Compound, Symmetry, Method, Result
Mo2CrV2, I4mm, HSE06 hybrid DFT, unit cell volume (Z = 2) 135.2 Å³
BiSnInSr, Pmmm, r2SCAN+rVV10, unit cell volume 117.2 Å³; number of formula units Z 1